DFT results

Within r²SCAN+rVV10, a (10-1)-oriented surface of TlNbI3Br2Cl (Cc) is found to have a surface energy of 0.16 J/m². Within DFT (r2SCAN), Cu2Au3Al (Cmmm) is found to have a permittivity at 633 nm (ε1) of -13 and a permittivity at 633 nm (ε2) of 5.4. VP3O9 (Cc) was studied in r²SCAN+U, where its mean electron mass equals 22.00 electron masses. Rb2KBiBr6 (P21/c) was studied in r²SCAN+rVV10, where its energy above hull equals 13 meV/atom, its cohesive energy equals 2.96 eV/atom, its density equals 4.01 g/cm³ and its formation energy with spin-orbit coupling equals -1.515 eV/atom. Y3MgCo (P-1) was studied in DFT (r2SCAN), where its plasma frequency equals 1.60 eV, its rms Fermi velocity equals 1.73 ×10⁵ m/s, its resistivity times mean free path equals 36.4 ×10⁻¹⁶ Ω m², its lowest plasma frequency equals 1.34 eV, its highest plasma frequency equals 1.86 eV and its resistivity times mean free path along best axis equals 28.9 ×10⁻¹⁶ Ω m². Within hybrid DFT (HSE06), ZnFeSi2O6 (C2/c) is found to have a theoretical band gap of 3.18 eV. Hf5C3P2 (R-3m) was studied in DFT (r2SCAN), where its energy of formation equals -1.25 eV per atom. Pb7SnS8 (Fm-3m) was studied in r²SCAN0, where its volume equals 26.2 Å³ per atom. Within r²SCAN + spin-orbit coupling, free holes in CdZnS2 (Pmc21) is found to have a highest power factor over relaxation time (300 K) of 10 ×10¹⁰ W/(m K² s), a highest power factor over relaxation time (600 K) of 31 ×10¹⁰ W/(m K² s) and a highest power factor over relaxation time (900 K) of 54 ×10¹⁰ W/(m K² s). Au12Zn3Al (P4/mmm) was studied in DFT (r2SCAN), where its interband ε2 (3 eV) equals 9.7 and its interband ε2 (5 eV) equals 5.0. LuNi5 (P6/mmm) (+2% uniaxial strain along [0001]) was studied in PET-OMat-S (machine-learned potential), where its energy relative to the unstrained cell equals 3.984 meV/atom and its uniaxial stress, positive in tension equals 4.840 GPa. Within DFT (r2SCAN), Mg2CoH5 (P4/nmm) (at 300 K) is found to have a cubic forces at classical thermal displacements percent of harmonic of 20, a four phonon percent of heat carrying phonons scattering of 15 and a tunnelling percent of conductivity of 4.